Simulation summary

formula; symmetry; system; theory; remark; result
orthorhombic Al2Ga3P3S3; Pmm2; magnesium dopant on a gallium site, 2h position, fractional coordinates 0.5, 0.17, 0.49, optimal growth conditions for forming this defect; r2SCAN with HSE06 band edges; -; "formation energy with Fermi level at valence band top (charge 0) 2.39 eV; formation energy with Fermi level at valence band top (charge -1) 2.53 eV"
alpha-AlAsO4; -; fluorine dopant on an oxygen site, Wyckoff 6c, x = 0.11, y = 0.7, z = 0.28, in the chemical potential limit that most favors the defect; r2SCAN with HSE06 band edges; -; "formation energy with Fermi level at valence band top (charge +1) -1.43 eV; formation energy with Fermi level at valence band top (charge 0) 2.01 eV; formation energy with Fermi level at valence band top (charge -1) 5.79 eV"
cubic Rh2ZnSe4; Fd-3m; bromine dopant on a selenium site, at the defect's most favorable μ limit; r2SCAN with HSE06 band edges; further charges may be stable; "formation energy with Fermi level at valence band top (charge +1) 0.07 eV; formation energy with Fermi level at valence band top (charge 0) 1.39 eV"
monoclinic VScTe2O8; P21/c; antimony dopant on a tellurium site, crystallographic site 4e at (0.21, 0.66, 0.07), synthesis conditions most favoring the defect; r2SCAN+rVV10 with HSE06 band edges; -; "formation energy with Fermi level at valence band top (charge +1) -0.12 eV; formation energy with Fermi level at valence band top (charge -1) 2.89 eV"
hexagonal MoWSe4; P-6m2; rhenium dopant on a tungsten site, at the defect's most favorable μ limit; r2SCAN+rVV10 with HSE06 band edges; -; "formation energy with Fermi level at valence band top (charge +1) -0.08 eV; formation energy with Fermi level at valence band top (charge 0) 0.99 eV; formation energy with Fermi level at valence band top (charge -1) 2.77 eV"